When Pd6Zn2P (space group P-62m) is calculated with r2SCAN meta-GGA, the intensity reflection coefficient at 450 nm is 50 %, the intensity reflection coefficient at 550 nm is 51 %, the intensity reflection coefficient at 633 nm is 55 % and the intensity reflection coefficient at 650 nm is 56 %. We ran r2SCAN meta-GGA on Hf3TiIr12 (space group P4/mmm) and found that its intensity reflection coefficient at 450 nm is 59 %, its intensity reflection coefficient at 550 nm is 50 %, its intensity reflection coefficient at 633 nm is 50 % and its intensity reflection coefficient at 650 nm is 49 %. When La3Mg3Pt2Cu (space group P-62m, no. 189) is calculated with r2SCAN meta-GGA, the intensity reflection coefficient at 450 nm is 45 %, the intensity reflection coefficient at 550 nm is 62 %, the intensity reflection coefficient at 633 nm is 64 % and the intensity reflection coefficient at 650 nm is 65 %. When SrMg11Pt (space group C2/m, no. 12) is calculated with r2SCAN meta-GGA, the intensity reflection coefficient at 450 nm is 75 %, the intensity reflection coefficient at 550 nm is 76 %, the intensity reflection coefficient at 633 nm is 77 % and the intensity reflection coefficient at 650 nm is 78 %. When Y5Ta2O12 (space group C2/m, no. 12) is calculated with r2SCAN meta-GGA, the intensity reflection coefficient at 450 nm is 12 %, the intensity reflection coefficient at 550 nm is 11 %, the intensity reflection coefficient at 633 nm is 10 % and the intensity reflection coefficient at 650 nm is 9 %. When alpha-molybdenum diboride is calculated with r2SCAN meta-GGA, the intensity reflection coefficient at 450 nm is 69 %, the intensity reflection coefficient at 550 nm is 77 %, the intensity reflection coefficient at 633 nm is 77 % and the intensity reflection coefficient at 650 nm is 77 %. We ran r2SCAN meta-GGA on TaV4W (space group F-43m, no. 216) and found that its intensity reflection coefficient at 450 nm is 60 %, its intensity reflection coefficient at 550 nm is 63 %, its intensity reflection coefficient at 633 nm is 62 % and its intensity reflection coefficient at 650 nm is 62 %. When BaIrCuGa2 (space group P4/mmm, no. 123) is calculated with r2SCAN meta-GGA, the intensity reflection coefficient at 450 nm is 44 %, the intensity reflection coefficient at 550 nm is 40 %, the intensity reflection coefficient at 633 nm is 39 % and the intensity reflection coefficient at 650 nm is 38 %. We ran r2SCAN meta-GGA on Ti8MnCu3 (space group P4/mmm, no. 123) and found that its intensity reflection coefficient at 450 nm is 55 %, its intensity reflection coefficient at 550 nm is 60 %, its intensity reflection coefficient at 633 nm is 60 % and its intensity reflection coefficient at 650 nm is 60 %. We ran r2SCAN meta-GGA on LaNi3Zn9 (space group C2/m) and found that its intensity reflection coefficient at 450 nm is 59 %, its intensity reflection coefficient at 550 nm is 57 %, its intensity reflection coefficient at 633 nm is 57 % and its intensity reflection coefficient at 650 nm is 58 %. We ran r2SCAN meta-GGA on V6IrPd (space group Pm-3, no. 200) and found that its intensity reflection coefficient at 450 nm is 62 %, its intensity reflection coefficient at 550 nm is 67 %, its intensity reflection coefficient at 633 nm is 69 % and its intensity reflection coefficient at 650 nm is 70 %. We ran r2SCAN meta-GGA on Sr2AgZn (space group Fm-3m, no. 225) and found that its intensity reflection coefficient at 450 nm is 48 %, its intensity reflection coefficient at 550 nm is 35 %, its intensity reflection coefficient at 633 nm is 51 % and its intensity reflection coefficient at 650 nm is 56 %.